Simulation summary

Q: What does r2SCAN+rVV10 give for Cu2MnTe2 (F-43m)?
A: The cell volume (Z = 16) is 1713 Å³ and the volume per atom is 21.41 Å³.

Task: estimate the PBEsol result for NaAuH2O2 (Pm).
Answer: cell volume 65.04 Å³ and number of formula units Z 1

Task: estimate the r2SCAN result for NaMo3Se3 (P63/m).
Answer: cell volume 299.2 Å³ and number of atoms in the cell 14

Task: estimate the r2SCAN result for RuCo3Ni2 (P3m1).
Answer: cell volume 67.89 Å³ and number of formula units Z 1

Task: estimate the r2SCAN+U result for K2MoF5 (P4/mmm).
Answer: cell volume (8 atoms) 151.5 Å³ and volume per atom 18.94 Å³

Task: estimate the r2SCAN result for MgCd2Nd (Fm-3m).
Answer: cell volume 399.3 Å³ and number of atoms in the cell 16

Task: estimate the HSE06 result for Ti10Zn8InGa (I4/mmm).
Answer: cell volume 630.6 Å³ and number of formula units Z 2

Task: estimate the r2SCAN result for Ti4Ta2Sn3C3 (C2/c).
Answer: cell volume (48 atoms) 722.9 Å³ and volume per atom 15.06 Å³